Calculations on cubic yttrium hexaboride (YB6) (Pm-3m) with BEEF-vdW yield a cell volume (Z = 1) of 68.81 Å³. Calculations on B2 ScCu (Pm-3m) with PET-OMAD-S (machine-learned potential) yield a volume of the unit cell (2 atoms) of 33.06 Å³. With LDA, we obtain for orthorhombic LiSnBr3 (lithium tin bromide) (Cmc21) a unit cell volume of 589.3 Å³ and a number of formula units Z of 4. Calculations on GaV4S8 (F-43m) with r²SCANh yield a cell volume (52 atoms) of 949.0 Å³.